At the r2SCAN+rVV10 with HSE06 band edges level, Pm_Mo in 2H-MoTe₂ (remark: further charges may be stable) shows a zero-phonon line for electron capture in charge state 0 of 0.74 eV, a structural relaxation energy after a defect of charge 0 captures an electron of 0.08 eV, an E_em (radiative e⁻ capture, initial charge 0) of 0.66 eV and an emission linewidth at 300 K for electron capture by the 0 charge state of 0.15 eV.